{"compound": "BaPt3Ge2", "space_group": "C2/m", "method": "r²SCAN", "⟨V_Bader⟩(Ba) [Å^3]": 25.3, "⟨V_Bader⟩(Pt) [Å^3]": 21.4, "⟨V_Bader⟩(Ge) [Å^3]": 16.0}
{"compound": "In3RuY", "space_group": "Pm-3m, no. 221", "method": "r²SCAN", "⟨V_Bader⟩(Y) [Å^3]": 16.0, "⟨V_Bader⟩(Ru) [Å^3]": 22.4, "⟨V_Bader⟩(In) [Å^3]": 22.6}
{"compound": "CaMg9Ga3", "space_group": "C2/m", "method": "r²SCAN", "⟨V_Bader⟩(Ca) [Å^3]": 17.0, "⟨V_Bader⟩(Mg) [Å^3]": 12.4, "⟨V_Bader⟩(Ga) [Å^3]": 48.7}
{"compound": "MgCu2SiSe3S", "space_group": "Cm, no. 8", "method": "r²SCAN", "⟨V_Bader⟩(Cu) [Å^3]": 15.0, "⟨V_Bader⟩(Mg) [Å^3]": 6.9, "⟨V_Bader⟩(Si) [Å^3]": 8.3, "⟨V_Bader⟩(Se) [Å^3]": 31.8, "⟨V_Bader⟩(S) [Å^3]": 27.9}
{"compound": "FeYSbO6", "space_group": "P312, no. 149", "method": "r2SCAN+U", "⟨V_Bader⟩(Y) [Å^3]": 12.9, "⟨V_Bader⟩(Fe) [Å^3]": 6.9, "⟨V_Bader⟩(Sb) [Å^3]": 8.8, "⟨V_Bader⟩(O) [Å^3]": 13.8}
{"compound": "FeTlP3O9", "space_group": "P1, no. 1", "method": "r2SCAN+U", "⟨V_Bader⟩(Tl) [Å^3]": 30.5, "⟨V_Bader⟩(Fe) [Å^3]": 9.4, "⟨V_Bader⟩(P) [Å^3]": 3.0, "⟨V_Bader⟩(O) [Å^3]": 16.6}
{"compound": "MnBa2As2", "space_group": "Ibam, no. 72", "method": "r2SCAN+rVV10", "⟨V_Bader⟩(Ba) [Å^3]": 29.6, "⟨V_Bader⟩(Mn) [Å^3]": 14.2, "⟨V_Bader⟩(As) [Å^3]": 39.4}
{"compound": "Li2CaPaF8", "space_group": "I-4", "method": "r²SCAN", "⟨V_Bader⟩(Li) [Å^3]": 3.1, "⟨V_Bader⟩(Ca) [Å^3]": 11.2, "⟨V_Bader⟩(Pa) [Å^3]": 16.0, "⟨V_Bader⟩(F) [Å^3]": 14.7}
{"compound": "Y8As3TeSe4", "space_group": "R-3m, no. 166", "method": "r2SCAN+rVV10", "⟨V_Bader⟩(Y) [Å^3]": 16.0, "⟨V_Bader⟩(As) [Å^3]": 33.2, "⟨V_Bader⟩(Te) [Å^3]": 37.5, "⟨V_Bader⟩(Se) [Å^3]": 32.4}
{"compound": "AgHf2Sc2", "space_group": "I4/mmm, no. 139", "method": "r²SCAN", "⟨V_Bader⟩(Sc) [Å^3]": 13.6, "⟨V_Bader⟩(Hf) [Å^3]": 27.1, "⟨V_Bader⟩(Ag) [Å^3]": 27.2}
{"compound": "Ni2Y2La", "space_group": "C2/c, no. 15", "method": "r²SCAN", "⟨V_Bader⟩(La) [Å^3]": 27.6, "⟨V_Bader⟩(Y) [Å^3]": 20.4, "⟨V_Bader⟩(Ni) [Å^3]": 26.0}
{"compound": "CdSbS2Br", "space_group": "C2/m, no. 12", "method": "r²SCAN", "⟨V_Bader⟩(Cd) [Å^3]": 17.0, "⟨V_Bader⟩(Sb) [Å^3]": 22.7, "⟨V_Bader⟩(S) [Å^3]": 26.2, "⟨V_Bader⟩(Br) [Å^3]": 34.4}